First-principles data

compound  symmetry  method  bulk modulus [GPa]
BaSrCu2  P63mc  r2SCAN+rVV10  23
tetragonal Al2CS  I-42d, #122  PET-OMAD-S (machine-learned potential)  113
hexagonal Zr2VMn3  P6_3/mmc, #194  r2SCAN  78
monoclinic Ba3MoO6  P2_1/c, #14  r2SCAN  103